First-principles data

MoIr (space group R-3m) / DFT-LDA / cell volume (hexagonal axes): 85.69 Å³ / number of atoms in the cell: 6 / volume per atom: 14.28 Å³
ordered GaSe0.5S0.5 (space group P63mc, hexagonal) / HSE06+D3 / unit cell volume (8 atoms): 188.4 Å³
B2 CoFe / PET-OMat-S (machine-learned potential) / unit cell volume: 22.96 Å³ / number of atoms in the cell: 2
C2H14F4O5SZr (space group P-1, triclinic) / SevenNet-0+D3(BJ) (machine-learned potential) / volume of the unit cell (Z = 2): 515.5 Å³